Computed values

r2SCAN predicts that amorphous Ba0.34Ti0.07Te0.59Ox (remark: a learned potential made the glass) has an ε(0) of 17.0.